DFT (PBE) run on beryllium (space group P42/mnm) finished: unit-cell volume (4 atoms) = 31.63 Å³, volume per atom = 7.908 Å³
BEEF-vdW run on IrPtRh2 (space group P2/m) finished: unit-cell volume = 59.01 Å³, number of formula units Z = 1, volume per atom = 14.75 Å³
DFT-LDA run on gamma′-AlCo3 finished: unit-cell volume (4 atoms) = 41.53 Å³, volume per atom = 10.38 Å³
DFT (PBEsol) run on cubic perovskite calcium titanium oxide finished: unit-cell volume = 56.54 Å³, number of atoms in the cell = 5
r2SCAN meta-GGA run on MoMnRh14 (space group P4/mmm) finished: unit-cell volume (Z = 1) = 221.1 Å³
PET-OMAD-S (machine-learned potential) run on Y2Ga4ScAlN8 (space group Amm2) finished: unit-cell volume (32 atoms) = 416.6 Å³
r2SCAN meta-GGA run on Ni3In2Ga (space group P6/mmm) finished: unit-cell volume (Z = 1) = 96.48 Å³, volume per atom = 16.08 Å³
PET-OMAD-S (machine-learned potential) run on GaBP2 (space group P3m1) finished: unit-cell volume = 62.04 Å³, number of atoms in the cell = 4
MACE-MPA-0 (machine-learned potential) run on YPt2Si2 (space group I4/mmm) finished: unit-cell volume (10 atoms) = 172.5 Å³, volume per atom = 17.25 Å³
EAM (force field) run on Zr2TiAu (space group P4/mmm) finished: unit-cell volume (4 atoms) = 83.66 Å³, volume per atom = 20.91 Å³
r2SCAN meta-GGA run on Y3Pd2 (space group R-3) finished: unit-cell volume (hexagonal axes) = 1104 Å³, number of atoms in the cell = 45
r2SCAN meta-GGA run on Mg2NbPd3 (space group P4/mmm) finished: unit-cell volume (6 atoms) = 94.45 Å³, volume per atom = 15.74 Å³
r2SCAN meta-GGA run on TiOsSi (space group Ima2) finished: unit-cell volume = 512.3 Å³, number of formula units Z = 12
PBE+U run on K3MnZn2F9 (space group P63/mmc) finished: unit-cell volume (Z = 2) = 456.3 Å³
rev-vdW-DF2 run on VNO2F6 (space group Cmmm) finished: unit-cell volume = 249.6 Å³, number of atoms in the cell = 20
r2SCAN meta-GGA run on Ti4Pt4In2BiSb (space group I-4) finished: unit-cell volume (24 atoms) = 483.3 Å³
r2SCAN meta-GGA run on K2CaOsO6 (space group Fm-3m) finished: unit-cell volume = 571.2 Å³, number of atoms in the cell = 40
r2SCAN meta-GGA run on Sc9Al3N2 (space group P-3m1) finished: unit-cell volume = 260.7 Å³, number of formula units Z = 1
PET-OMat-S (machine-learned potential) run on CsCl-type VRu finished: unit-cell volume (2 atoms) = 27.16 Å³
HSE06+D3 run on SO3I2Cl (space group P-1) finished: unit-cell volume (14 atoms) = 315.1 Å³, volume per atom = 22.51 Å³
HSE06+D3 run on tungsten diselenide (space group R3m) finished: unit-cell volume (hexagonal axes, Z = 3) = 170.8 Å³
AM05 run on Ti2Cu2Si2AsP (space group P4mm) finished: unit-cell volume = 109.2 Å³, number of formula units Z = 1, volume per atom = 13.65 Å³
r2SCAN+U run on Ca7YCr7SiO32 (space group I222) finished: unit-cell volume (96 atoms) = 1295 Å³
r2SCAN meta-GGA run on Nb5Si3 (space group I4/mcm) finished: unit-cell volume = 511.4 Å³, number of formula units Z = 4, volume per atom = 15.98 Å³
r2SCAN meta-GGA run on TiWCo9Cu (space group R3m) (remark: doubtful) finished: unit-cell volume (hexagonal axes, 36 atoms) = 408.3 Å³, volume per atom = 11.34 Å³
r2SCAN meta-GGA run on ZrRh2 (space group Pnma) finished: unit-cell volume = 193.0 Å³, number of formula units Z = 4
DFT (PBEsol) run on TiPt3Ag2 (space group P2/m) finished: unit-cell volume = 92.11 Å³, number of atoms in the cell = 6
AM05 run on CaCd2Sb2 (space group P-3m1) finished: unit-cell volume (5 atoms) = 141.2 Å³
SCAN+rVV10 run on CSi5 (space group Imm2) finished: unit-cell volume = 194.3 Å³, number of formula units Z = 2
DFT (PBEsol) run on SnSi2C3 (space group P3m1) finished: unit-cell volume = 72.89 Å³, number of formula units Z = 1
DFT (PBE) run on barium metal (space group I4/mmm) finished: unit-cell volume (2 atoms) = 127.4 Å³
r2SCAN+D4 run on carbon dioxide (space group Pa-3) finished: unit-cell volume (Z = 4) = 166.6 Å³, volume per atom = 13.88 Å³